Calculated properties

[MACE-MPA-0 (machine-learned potential)] BaYPdNiO₅ (P4mm, tetragonal): cell volume V (9 atoms) = 122.2 Å³
[LAK] Ga₄PAs₃ (Cm, monoclinic): cell volume V = 370.7 Å³, number of formula units Z = 2, volume per atom = 23.17 Å³
[hybrid DFT (HSE06)] RbNaAuBi (Ama2, orthorhombic): cell volume V = 549.9 Å³, number of formula units Z = 4
[DFT (r2SCAN)] Y2Pt2BiSb (Pm): cell volume V = 586.8 Å³, number of atoms in the cell = 24
[DFT-PBEsol] PdPbF6 (R-3m): cell volume V (hexagonal axes) = 318.1 Å³, number of formula units Z = 3
[DFT (r2SCAN)] Y3As2Se (P-3m1): cell volume V (Z = 1) = 147.0 Å³, volume per atom = 24.50 Å³
[rev-vdW-DF2] ScGeTe₄ (Cmc2₁, orthorhombic): cell volume V = 701.1 Å³, number of formula units Z = 4, volume per atom = 29.21 Å³
[SevenNet-0+D3(BJ) (machine-learned potential)] SrCa₄Bi₂O₂ (Pmm2, orthorhombic): cell volume V = 223.3 Å³, number of atoms in the cell = 9
[r2SCAN+rVV10] CsPaP₂ (R3̄m, rhombohedral): cell volume V (hexagonal axes, 12 atoms) = 366.8 Å³
[DFT-PBEsol] alpha-trigermanium tetranitride: cell volume V = 349.1 Å³, number of atoms in the cell = 28, volume per atom = 12.47 Å³
[DFT (r2SCAN)] As₄GeS₈ (F4̄3m, cubic): cell volume V = 1178 Å³, number of atoms in the cell = 52
[DFT (r2SCAN)] Os3Be8B6 (Cm): cell volume V = 274.0 Å³, number of formula units Z = 2
[DFT (r2SCAN)] SrMgSn (Pnma): cell volume V (Z = 4) = 355.6 Å³
[DFT-PBEsol] CaGa₂AsPO₇ (R3, rhombohedral): cell volume V (hexagonal axes) = 537.9 Å³, number of atoms in the cell = 36
[r2SCAN+rVV10] Tl₂GaAlTe₄ (I4̄2m, tetragonal): cell volume V (16 atoms) = 494.9 Å³
[M06-SX] ScSb (scandium monoantimonide) (P2₁3, cubic): cell volume V = 188.4 Å³, number of atoms in the cell = 8
[r2SCAN+U] MoO₂F (P4/mmm, tetragonal): cell volume V (Z = 1) = 58.20 Å³
[PET-MAD-S 1.6+D3(BJ) (machine-learned potential)] Sr₂MgBr₆ (C2/m, monoclinic): cell volume V = 527.7 Å³, number of atoms in the cell = 18
[r2SCAN+SOC] Ti₃SiC₄ (P4̄3m, cubic): cell volume V (Z = 1) = 99.49 Å³
[DFT (r2SCAN)] MnNi₇ (P6̄m2, hexagonal): cell volume V = 87.08 Å³, number of formula units Z = 1, volume per atom = 10.88 Å³
[BLYP] LaLuSe3 (Pnma): cell volume V = 590.6 Å³, number of atoms in the cell = 20, volume per atom = 29.53 Å³
[CHGNet 0.3.0 (machine-learned potential)] β-copper(II) diphosphate: cell volume V = 253.4 Å³, number of atoms in the cell = 22
[hybrid DFT (HSE06)] Na3AlF6 (P21/c): cell volume V = 236.6 Å³, number of atoms in the cell = 20, volume per atom = 11.83 Å³
[HSEsol+SOC] InAuNiSn (P3m1, trigonal): cell volume V = 75.34 Å³, number of atoms in the cell = 4